| compound | space group | theory | spin moment of V [μB] |
|---|---|---|---|
| lacunar spinel GaV4Se8 | F-43m | HSE06 | 1.78 |